r2SCAN meta-GGA run on LiSr6Ga6TaO18 (R-3) finished: conventional cell volume (hexagonal axes) = 1365 Å³, number of atoms in the cell = 96
PET-OMAD-S (machine-learned potential) run on CuCdInS3 (Cm) finished: conventional cell volume = 264.0 Å³, number of atoms in the cell = 12
DFT (PBEsol) run on SrPdBr6 (R-3) finished: conventional cell volume (hexagonal axes, Z = 3) = 701.9 Å³
PET-OMat-S (machine-learned potential) run on VCo3B2 (P6/mmm) finished: conventional cell volume = 57.33 Å³, number of formula units Z = 1, volume per atom = 9.556 Å³
r2SCAN meta-GGA run on RhPt2Sn (P4/mmm) finished: conventional cell volume = 63.37 Å³, number of formula units Z = 1, volume per atom = 15.84 Å³
HISS run on Zr3PtNiZnAl3 (P-6) finished: conventional cell volume = 152.0 Å³, number of atoms in the cell = 9, volume per atom = 16.88 Å³
r2SCAN meta-GGA run on HfCo3Si2 (C2/m) finished: conventional cell volume (Z = 6) = 454.3 Å³, volume per atom = 12.62 Å³
vdW-DF3-opt1 run on ZrTiTe4 (P2/m) finished: conventional cell volume = 166.2 Å³, number of formula units Z = 1
HSE06 hybrid DFT run on SiC (P3m1) finished: conventional cell volume = 102.8 Å³, number of formula units Z = 5
rMS-RPBEl run on Mg6AgSn (P4/mmm) finished: conventional cell volume = 174.0 Å³, number of atoms in the cell = 8, volume per atom = 21.75 Å³
r2SCAN meta-GGA run on MgBe2H6 (P-31m) finished: conventional cell volume (9 atoms) = 61.29 Å³
r2SCAN meta-GGA run on BaGa (Cmcm) finished: conventional cell volume (Z = 4) = 281.2 Å³, volume per atom = 35.15 Å³